Calculated properties

Within G0W0+BSE, GaOCl in No. 59 is found to have an E_b (lowest direct exciton) of 0.691 eV and a real part of the complex refractive index at 589 nm with excitonic effects of 1.901.
Within HSE06+BSE, ordered K0.5Rb0.5AgO2 in No. 38 is found to have an E_b (lowest direct exciton) of 2.099 eV and a lowest bright exciton energy of 2.366 eV.
double perovskite Ba2ZnMoO6 was studied in HSE06+BSE, where its E_b (lowest direct exciton) equals 1.062 eV, its lowest bright exciton energy equals 3.214 eV and its real part of the complex refractive index at 589 nm with excitonic effects equals 2.291.
Within HSE06+BSE, C2H6N10O2 in No. 2 (biaxially strained by +2% in the (001) plane) is found to have an E_b (lowest direct exciton) of 1.756 eV, a lowest bright exciton energy of 3.387 eV and a real part of the complex refractive index at 589 nm with excitonic effects of 1.878.
Within HSE06+BSE, XeC2O4F2 in C2/m (-3% biaxial strain in the (100) plane) is found to have an E_b (lowest direct exciton) of 3.896 eV.
Lu2Si2O7 in No. 12 (at 1.5 GPa) was studied in HSE06+BSE (remark: doubtful), where its E_b (lowest direct exciton) equals 1.058 eV, its lowest bright exciton energy equals 5.487 eV and its real part of the complex refractive index at 589 nm with excitonic effects equals 1.845. As measured, Lu2Si2O7 (C2/m) has a refractive index of 1.74 (Ce-doped).
Within HSE06+BSE, tetragonal CaTiO3 in No. 140 is found to have an E_b (lowest direct exciton) of 0.491 eV and a real part of the complex refractive index at 589 nm with excitonic effects of 2.474. Measurements on CaTiO3 (perovskite, optically isometric) find a refractive index of 2.38 (at 589 nm, stabilised by a few per cent calcium aluminate in solid solution).
Within HSE06+BSE, spinel Mg2SiO4 is found to have an E_b (lowest direct exciton) of 0.752 eV and a real part of the complex refractive index at 589 nm with excitonic effects of 1.705. Experiment gives Mg2SiO4 (forsterite) a refractive index of 1.67 (at 589 nm, single value for birefringent crystal).
Within HSE06+BSE, RbLi2BN2 in No. 139 (at the lattice parameters of KLi2BN2) is found to have an E_b (lowest direct exciton) of 0.633 eV and a real part of the complex refractive index at 589 nm with excitonic effects of 1.998.
CH4N2S in P21/c was studied in HSE06+BSE, where its E_b (lowest direct exciton) equals 2.440 eV, its lowest bright exciton energy equals 4.665 eV and its real part of the complex refractive index at 589 nm with excitonic effects equals 1.796. As measured, CH4N2S (P21/c) has a refractive index of 1.546 (at 589 nm, least principal value, 298 K).
CH4N2Se in No. 18 (at 3 GPa) was studied in HSE06+BSE, where its E_b (lowest direct exciton) equals 1.084 eV, its lowest bright exciton energy equals 3.157 eV and its real part of the complex refractive index at 589 nm with excitonic effects equals 2.109.
Within HSE06+BSE, BaTiO3 in Amm2 (+1.12% shear strain between [100] and [001]) is found to have an E_b (lowest direct exciton) of 0.502 eV, a lowest bright exciton energy of 3.832 eV and a real part of the complex refractive index at 589 nm with excitonic effects of 2.403. When unstrained BaTiO3 (orthorhombic, Amm2) is measured, the refractive index is 2.395 (at 589 nm, least principal value).
Li2PbF6 in No. 162 was studied in HSE06+BSE, where its E_b (lowest direct exciton) equals 2.187 eV, its lowest bright exciton energy equals 3.550 eV and its real part of the complex refractive index at 589 nm with excitonic effects equals 1.673.
Within HSE06+BSE, Sc2SiGeO7 in No. 8 (biaxially strained by -0.75% in the (001) plane) is found to have an E_b (lowest direct exciton) of 1.102 eV, a lowest bright exciton energy of 5.557 eV and a real part of the complex refractive index at 589 nm with excitonic effects of 1.911.
Within G0W0+BSE, YSeO3F in No. 11 (+0.75% strain applied along the [100] axis) is found to have an E_b (lowest direct exciton) of 1.575 eV, a lowest bright exciton energy of 5.160 eV and a real part of the complex refractive index at 589 nm with excitonic effects of 1.755.
Within HSE06+BSE, ordered Sn0.25Ge0.5Si0.25S2 in No. 81 is found to have an E_b (lowest direct exciton) of 0.461 eV, a lowest bright exciton energy of 3.162 eV and a real part of the complex refractive index at 589 nm with excitonic effects of 2.560.
ScAlTa2O8 in No. 3 (at the lattice parameters of LuAlTa2O8) was studied in HSE06+BSE, where its E_b (lowest direct exciton) equals 0.670 eV, its lowest bright exciton energy equals 4.723 eV, its optical reflectivity at a wavelength of 589 nm equals 14.70 % and its RI at 589 nm equals 2.243.